Within r²SCAN+rVV10, BiInS [C2/m, #12] (at a temperature of 600 K) is found to have a lattice thermal conductivity within one 100 nm grain (a) of 0.44 W/(m K), a lattice thermal conductivity within one 100 nm grain (b) of 2.2 W/(m K) and a lattice thermal conductivity within one 100 nm grain (c) of 0.68 W/(m K).